| Crystal | Space group | System | measured | Theory | Remark | Result |
|---|---|---|---|---|---|---|
| C<sub>18</sub>H<sub>4</sub>F<sub>4</sub>N<sub>4</sub>S<sub>4</sub> | P-1, triclinic | - | - | r2SCAN+rVV10 shifted to the HSE06 gap | - | theoretical onset above band gap 0.34 eV; onset of direct absorption at 10 per μm 2.19 eV; direct absorption at 589 nm 0.00 per μm; efficiency of an ideal solar cell 0.5 μm thick by direct absorption 13.4 % |
| BeI<sub>2</sub> (beryllium iodide) | I4<sub>1</sub>/acd, tetragonal | - | - | r2SCAN+rVV10 | - | theoretical least direct gap with spin-orbit coupling 4.02 eV |
| Mg<sub>2</sub>CdO<sub>3</sub> | Pmmm, orthorhombic | - | - | PET-OMAD-S (machine-learned potential) | - | volume 11 Å³ per atom |
| Cs<sub>2</sub>Li<sub>2</sub>GeO<sub>4</sub> | P-1, triclinic | - | - | DFT (r2SCAN) | - | electron mass (at 24° from [11−1]) 0.40 m_e; electron mass (at 12° from [011]) 0.43 m_e; electron mass (at 4° from [1−10]) 0.50 m_e |
| Ti<sub>8</sub>ON<sub>4</sub> | P-4m2, tetragonal | - | - | DFT (r2SCAN) | - | rms displacement at 298 K (Ti, c) 0.060 Å; rms displacement at 298 K (Ti, perpendicular to c) 0.071 Å; rms displacement at 298 K (O, c) 0.062 Å; rms displacement at 298 K (O, perpendicular to c) 0.069 Å; rms displacement at 298 K (N, c) 0.062 Å; rms displacement at 298 K (N, perpendicular to c) 0.062 Å |
| Ti4CoAg | P4/mmm | - | - | MACE-MPA-0 (machine-learned potential) | - | bulk modulus 142 GPa |
| gamma-TiCu | P4/nmm | - | - | DFT (r2SCAN) | - | bulk modulus 145 GPa |
| Ca<sub>2</sub>MnGaS<sub>5</sub> | Cmc2<sub>1</sub>, orthorhombic | calculated at 600 K | - | DFT (r2SCAN) | - | lattice thermal conductivity (a) 2.4 W/(m K); lattice thermal conductivity (b) 0.76 W/(m K); lattice thermal conductivity (c) 0.86 W/(m K) |
| IrCuB | Fdd2, orthorhombic | - | - | DFT (r2SCAN) | - | elastic constant (C44) 42.5 GPa; elastic constant (C55) 115 GPa; elastic constant (C66) 67.6 GPa |
| Al2CTe | I-42d | - | - | HSE06 + SOC | - | undoped Seebeck coefficient (a, 900 K) -440 μV/K; undoped Seebeck coefficient (c, 900 K) -126 μV/K |
| Ca<sub>2</sub>Ni<sub>3</sub>CuSiGe | P3m1, trigonal | superlattice period 2 + 2 | - | hybrid DFT (HSE06) | - | volume 17 Å³ per atom |
| wilhelmkleinite (ZnFe<sub>2</sub>(AsO<sub>4</sub>)<sub>2</sub>(OH)<sub>2</sub>) | - | - | - | r2SCAN+U | without LO-TO splitting | highest zone-center phonon 3499 cm⁻¹ |
| Y<sub>4</sub>Mo<sub>2</sub>Al<sub>3</sub>C<sub>3</sub> | C2/c, monoclinic | - | - | DFT (r2SCAN) | - | field gradient Vzz (Mo) 7.17 ×10²¹ V/m²; field gradient's asymmetry (Mo) 0.84; quadrupole coupling size (Mo) 3.81 MHz; highest NQR line (Mo) 1.03 MHz |
| Sb<sub>2</sub>TeSe<sub>2</sub> | R3m, rhombohedral | holes | - | PBEsol on HSE06 bands + SOC | The mobility isn't shown to be converged with the carriers' mesh of wavevectors; Its two meshes differ by a factor of 1.5 or more, so the mobility and what follows from it may be far off; The power factor isn't converged with the carriers' mesh of wavevectors | conductivity mass at 300 K (a) 0.20 m_e; conductivity mass at 300 K (c) 0.31 m_e |
| HfGe | - | slab model of the (001) surface, ca. 10 Å thick, outermost germanium exchanged for nickel | - | DFT (r2SCAN) | - | work function 4.0 eV |
| MgRh<sub>4</sub>Zn<sub>2</sub>Ge | P4/mmm, tetragonal | - | - | DFT (r2SCAN) | - | plasma energy 5.7 eV; root mean square Fermi speed 0.77 ×10⁶ m/s; coupling weighted logarithmic mean phonon energy 17 meV; coupling weighted root mean square phonon energy 20 meV; lambda times mean square phonon energy 45 meV²; phonon energy below which half of lambda lies 17 meV |
| Sc<sub>5</sub>Co<sub>2</sub>Sb | I4/mcm, tetragonal | - | - | r2SCAN + SOC | - | orbital moments (spins along c, Co) 0.051 μB; orbital moments (spins along a, Co) 0.041 μB |
| Cr<sub>5</sub>B<sub>3</sub> | I4/mcm, tetragonal | - | - | revTPSS | - | spin moment of Cr 0.00 μB |
| La3AsS3 | P21/m | -0.8% uniaxial strain along [001] | - | MACE-MPA-0+D3(BJ) (machine-learned potential) | - | energy relative to the unstrained cell 0.404 meV/atom; uniaxial stress, positive in tension -0.567 GPa |
| BaNiRhP<sub>2</sub> | I-4m2, tetragonal | - | - | hybrid DFT (HSE06) | - | lowest optical phonon at the zone centre (negative if imaginary) 81.76 cm⁻¹ |
| MgZr<sub>2</sub>Rh<sub>3</sub> | P4/mmm, tetragonal | - | - | DFT (r2SCAN) | - | electrons per atom (filled shells, Zr 4d) 2.9; band centre from the Fermi level (filled shells, Zr 4d) -3.29 eV; electrons per atom (filled shells, Rh 4d) 8.4; band centre from the Fermi level (filled shells, Rh 4d) -3.12 eV |
| TiSn<sub>2</sub>Se<sub>6</sub> | - | two-dimensional structure | - | DFT-PBEsol | - | density of states within about 0.2 eV of the Fermi level 0.244 states/eV per atom |
| Li<sub>2</sub>Si<sub>2</sub>O<sub>5</sub> (lithium disilicate) | Pbcn, orthorhombic | - | Li2Si2O5 (phase not stated): refractive index = 1.55 | hybrid DFT (HSE06) | - | electronic permittivity 2.41; refractive index 1.55; birefringence 0.021; reflectance below the gap 0.047; electronic polarisability 7.56 Å³ per formula unit |
| C4H10N4Si | P21 | - | - | hybrid DFT (HSE06) | - | theoretical least direct gap 6.83 eV; theoretical band gap with spin-orbit coupling 6.82 eV |